Simulation summary

## scheelite-type YVO$_{4}$
an optimally tuned hybrid (PBE-based, with a spin-orbit correction) results
theoretical difference between the minimum direct gap and the fundamental gap with the optimally tuned hybrid functional: 0.00 eV

## LiBeAs in No. 129
an optimally tuned hybrid (PBE-based, with a spin-orbit correction) results
theoretical difference between the minimum direct gap and the fundamental gap with the optimally tuned hybrid functional: 0.33 eV

## alpha-AgGaO$_{2}$
an optimally tuned hybrid (PBE-based, with a spin-orbit correction) results
theoretical difference between the minimum direct gap and the fundamental gap with the optimally tuned hybrid functional: 1.42 eV